Compound, Symmetry, Case, Method, Result
alpha-UNa2O4, -, "N_O center (5-fold site), 6.25% N", HSE06, computed energy gap between occupied and unoccupied states 1.916 eV; net spin magnetic moment per cell 1 μB; largest local spin magnetic moment μ_spin 0.513 μB
Ag8Sc, "I4/mmm, no. 139", -, r²SCAN, optical absorption per unit volume of a small spherical particle in water between 400 and 700 nm 21 μm²/μm³; optical absorption per unit volume of a small spherical particle in water between 700 and 1350 nm 3.7 μm²/μm³
NpCdCsS3, "Cmcm, no. 63", -, HSE06, computed minimum direct band gap 2.39 eV
C6H6BFO2, "P21/c, no. 14", -, r²SCAN+rVV10, electron effective mass 5.80 m₀